DFT results

Task: estimate the PBEsol result for TaNbSi [P3m1, trigonal].
Answer: density 9.722 g/cm³, mean distance to the nearest neighbour 2.539 Å, lattice constant a 3.316 Å, lattice constant c 5.415 Å and mean distance from the Si site to its 6 nearest neighbours 2.541 Å

Q: What does r²SCAN give for ZrHg3 [Pm-3m]?
A: The density is 13.43 g/cm³, the cohesive energy is 1.89 eV/atom and the states at Fermi level is 0.805 per eV per atom.